* K-phase YSiO2N in C2/c, interstitial H, at the chemical potential limit most favorable to the defect: r2SCAN with HSE06 band edges (remark: By its imaginary polar vibration the perfect crystal would distort at 0 K, and these numbers are for the undistorted form) midgap formation energy 0.80 eV
* LaSi2P6 in Cmc21, P-site C, 4a position (0, 0.16, 0.72), optimal growth conditions for forming this defect: r2SCAN with HSE06 band edges midgap formation energy 1.73 eV
* Rb2TbScTe4 in P2/m, Te-site N, Wyckoff 2m, x = 0.24, y = 0, z = 0.7, optimal growth conditions for forming this defect: r2SCAN+rVV10 with HSE06 band edges midgap formation energy 1.90 eV
* InSiTe3 in P-31m, O on Te's site, in the growth that favours it most: r2SCAN+rVV10 with HSE06 band edges midgap formation energy 2.36 eV
* InGa7As8 in F-43m, As on the Ga site, 24g (0.0, 0.25, 0.25), in the defect's most favourable growth limit: r2SCAN with HSE06 band edges (remark: further charges may be stable) midgap formation energy 1.30 eV
* Ag2InGaTe4 in I-4, Ga-site Mg, at the chemical potential limit most favorable to the defect: r2SCAN+rVV10 with HSE06 band edges midgap formation energy 0.25 eV